Simulation summary

Calculations on In₂Ti₅C₃ (R3̄m) with PBEsol yield a computed band gap Eg of 0.00 eV.
With HSE06+D3, we obtain for AlCdSbTe (Pmm2) a computed band gap Eg of 1.02 eV.
Calculations on Zr₄YO₉ (P1) (P = 7.5 GPa) with r²SCAN+D3(BJ) yield a computed band gap Eg of 0.00 eV.
Calculations on Cd₂Tl₃SbO₆ (C2/m) with HSE06 yield a computed band gap Eg of 1.43 eV.
With r²SCAN, we obtain for NiHoSb₂ (P4/nmm) (remark: 4f levels left out) a computed band gap Eg of 0.00 eV.
Calculations on a CrNb₅(010) slab (Cmmm) (13.4-Å-thick slab) with PBEsol yield a computed band gap Eg of 0.00 eV.
With HSE06, we obtain for CrTi3Se8 (R-3m) a computed band gap Eg of 0.00 eV.
With HSE06@PBE, we obtain for RbSrCO3F (P-6m2) (on the lattice of KSrCO3F) a computed band gap Eg of 6.11 eV.
Calculations on BiAuLaNa (F4̄3m) with HSEsol yield a computed band gap Eg of 0.29 eV.
Calculations on the (101) surface of K2RuCl4Br2 (I4/mmm) (11.4 Å film) with r²SCAN+D3(BJ)-ATM yield a computed band gap Eg of 0.21 eV.
With optB86b-vdW, we obtain for LiH2SeI (Pmma) a computed band gap Eg of 3.13 eV.
Calculations on Mo₈Ba₂₄O₄₇S (P1) with HSEsol yield a computed band gap Eg of 2.97 eV.
Calculations on NiNa₂Se₂ (Cmc2₁) with HSE06 yield a computed band gap Eg of 1.93 eV.
Calculations on ordered Sn₁.₅Si₁.₅N₄ (C2) with HSE06 yield a computed band gap Eg of 2.78 eV.
With HSE06, we obtain for defect chalcopyrite Ga₂CoS₄ a computed band gap Eg of 3.10 eV.
With HSE06, we obtain for PtTiZr₂Si₄ (Pm) (lattice fixed to that of Zr₂TiNiSi₄) a computed band gap Eg of 0.00 eV.
With GW (G0W0@HSE06), we obtain for Rb2BiIO6 (Fm-3m) a computed band gap Eg of 3.05 eV.
Calculations on GaCd₂LiS₄ (I4̄) (+3% (001) biaxial strain) with HSEsol yield a computed band gap Eg of 2.64 eV.
With HSE06, we obtain for the random-alloy phase of Mo(S₁₋ₓTeₓ)₂ (x = 0.25) (P6₃/mmc) a computed band gap Eg of 1.43 eV.
With r²SCAN, we obtain for Sn₇Cu₂Sr₆ (C2/m) a computed band gap Eg of 0.00 eV.
With HSE06, we obtain for MnYbFrSe₃ (Cmcm) a computed band gap Eg of 0.97 eV.
Calculations on Hf3Mo4N7 (C2/m) (on the lattice of Hf3V4N7) with HSE06 yield a computed band gap Eg of 0.00 eV.
With HSE06, we obtain for K₃Bi₅P₆O₂₄ (C2/c) a computed band gap Eg of 5.62 eV.
Calculations on FePd6Ni2 (Fmmm) (-1.2% biaxial strain in the (001) plane) with PBEsol+DMFT yield a computed band gap Eg of 0.00 eV.